Simulation summary

PBE0 predicts that perovskite MnNaF3 has a unit cell volume (Z = 4) of 256.4 Å³ and a volume per atom of 12.82 Å³.

r2SCAN+D3(BJ)-ATM gives sulvanite Cu3VS4 [P-43m] a unit cell volume of 152.2 Å³ and a number of atoms in the cell of 8.

PET-OMat-S (machine-learned potential) gives orthorhombic GaCuZr [Pnma, orthorhombic] a unit cell volume (12 atoms) of 199.2 Å³.

BEEF-vdW predicts that Cu2CdSnTe4 [I-42m] has a unit cell volume of 513.1 Å³ and a number of atoms in the cell of 16.

r2SCAN+U gives triclinic Ti16Fe12CuCa3O48 [P1, triclinic] a unit cell volume (Z = 1) of 834.4 Å³.

r2SCAN+rVV10 predicts that tetragonal Au2IrY2 [I4/mmm, tetragonal] has a unit cell volume (10 atoms) of 201.9 Å³.

LDA gives tetragonal Pb2Sc2Ba2O [I4/mmm, tetragonal] a unit cell volume of 366.7 Å³ and a number of formula units Z of 2.

r2SCAN+rVV10 gives hexagonal Ni6MgGe6 [P6/mmm, hexagonal] a unit cell volume of 169.8 Å³ and a number of atoms in the cell of 13.

PBEsol predicts that wurtzite ZnTe has a unit cell volume (4 atoms) of 111.8 Å³.

PBEsol gives rhombohedral FeCu [R-3m, rhombohedral] a unit cell volume (hexagonal axes) of 67.56 Å³ and a number of atoms in the cell of 6.

PBEsol predicts that tetragonal ScLiO2 [P41212, tetragonal] has a unit cell volume (16 atoms) of 204.7 Å³ and a volume per atom of 12.79 Å³.

Hartree-Fock+SOC gives Rb2CuAuC4 [Pmmm] a unit cell volume (Z = 1) of 240.4 Å³.

PBE predicts that orthorhombic Ge2C [Imm2, orthorhombic] has a unit cell volume (Z = 4) of 186.0 Å³ and a volume per atom of 15.50 Å³.

HISS+SOC gives tetragonal BeBa3N2O [P4/mmm, tetragonal] a unit cell volume (Z = 1) of 142.6 Å³ and a volume per atom of 20.37 Å³.

r2SCAN+rVV10 gives Na2CdSnSe4 [I-4] a unit cell volume of 472.0 Å³, a number of atoms in the cell of 16 and a volume per atom of 29.50 Å³.

PBEsol+D3(BJ) gives BaCuPS4 [I-4] a unit cell volume (14 atoms) of 335.5 Å³.